| formula | space group | method | remark | formation energy per atom [eV/atom] | experiment |
|---|---|---|---|---|---|
| Rb₃KSe₂ | P-4m2 | HSE06 | - | -1.2 | - |
| ZrSnPtS6 | P3m1 | PET-OMAD-S+D3(BJ) (machine-learned potential) | doubtful: it relaxed to a cell whose proportions differ from the given one's by over 8% | -0.9 | - |
| Ni4Cu3In3 | P2/m | rVV10 | doubtful: it includes the strain energy of another functional's geometry | 0.1 | - |
| TiPdGe | Pnma | OFR2 | - | -0.7 | - |
| Cs₂NaNpBr₆ | Fm-3m | r2SCAN+rVV10 | - | -2.0 | - |
| Y₃Pt₃Sn | Cmcm | PBEsol | - | -1.1 | - |
| V₂O₅ | Pnma | r2SCAN | - | -2.5 | V2O5 (Pmmn): formation enthalpy -1550.2 kJ/mol (298 K) |
| Ag3Ni2O4 | P63/mmc | r2SCAN+U | - | -0.7 | - |
| B₄P₂BiSb | P3m1 | PBEsol | - | 0.3 | - |
| LaTa₂O₅N | Pnma | r2SCAN | - | -3.0 | - |
| MnRu₄Ir | Pm | PET-OMat-S (machine-learned potential) | - | 0.0 | - |
| Nb₂SeO₆ | P2 | r2SCAN+rVV10 | - | -2.4 | - |